Calculated properties

According to r2SCAN, harmonic, at constant volume, Sr3Zn3Al [Cmcm] has a C_V(298 K) from r2SCAN harmonic phonons of 170.1 J/(mol K).
According to DFT-r2SCAN, Ba2Ag6AuZn [C2/m] has a ΔE_hull of 92 meV atom⁻¹, a cohesive energy E_c of 2.82 eV per atom, a DOS(E_F) of 0.46 per eV per atom, a Sommerfeld constant without mass enhancement of 10.8 mJ/(mol K²), a calculated density of 7.77 g/cm^3 and a ΔH_f (incl. SOC) of -0.200 eV per atom.
At the DFT-r2SCAN level, LaAgAl3 [I-4m2] shows a ΔE_hull of 22 meV atom⁻¹, a cohesive energy E_c of 3.96 eV per atom, a DOS(E_F) of 0.28 per eV per atom, a Sommerfeld constant without mass enhancement of 3.30 mJ/(mol K²) and a calculated density of 5.15 g/cm^3.
At the DFT-r2SCAN level, CaY2Cu2AgIn3 [Amm2] shows a ΔE_hull of 50 meV atom⁻¹, a cohesive energy E_c of 3.57 eV per atom, a DOS(E_F) of 0.54 per eV per atom, a Sommerfeld constant without mass enhancement of 11.52 mJ/(mol K²) and a calculated density of 6.68 g/cm^3.